- MoIr2 (No. 141), (001) surface, 11.5 Å thin film: r2SCAN+SOC workfunction 5.02 eV
- UFe2Si2 (No. 139), (101) surface, terminated by a half-occupied layer of U over Fe: r²SCAN workfunction 3.21 eV
- Sr3CaIr2O9 (No. 14), (101) surface, terminated by 3 O over CaIr2: r²SCAN workfunction 4.42 eV
- AuTaTe5 (No. 63), (041) surface, terminated by Te (out of TaTe) over Te, Te, Te, Ta (out of TaTe) and AuTe2: r2SCAN+rVV10 workfunction 4.62 eV
- B2 YMg, (100) surface, terminated by Mg over Y: r²SCAN workfunction 3.52 eV
- Ba6Ga5O (No. 167), (10-14) surface, terminated by Ba over Ba and 2 Ga: r²SCAN workfunction 2.54 eV
- Rh2As (Fm-3m), (111) surface, ending in Rh over As: r²SCAN workfunction 4.69 eV
- CaCo2Si2, thin film exposing the (100) face, about 10 Å thick, with palladium in place of the outermost cobalt: MS0 workfunction 3.99 eV
- Sc3RuCo2Sn3 (P-62m), (10-10) surface, 12.8 Å film: r²SCAN workfunction 4.05 eV
- Sc2ZrTe4 (No. 12), (001) surface: r2SCAN+rVV10 workfunction 4.02 eV
- CuIr2O6 (P42/mnm), (001) surface, ending in half a plane of CuO2 over IrO2: r²SCAN workfunction 5.59 eV
- ZrCu2Zn (Fm-3m), (111) surface, ending in Cu over Zn: r²SCAN workfunction 3.75 eV
- Co5Ag3 (No. 44), (100) surface, 6.6 Å thin film: r²SCAN workfunction 4.15 eV
- SrPtGa3 (No. 63), (100) surface, 9.4 Å thin film: rev-vdW-DF2 workfunction 4.05 eV
- antiperovskite Mn3SnN (Pm-3m), (111) surface, ending in N over Mn3Sn: r²SCAN workfunction 4.90 eV
- Cr3Co (Pm-3n), (111) surface, ending in Co over 3 Cr: r²SCAN workfunction 4.10 eV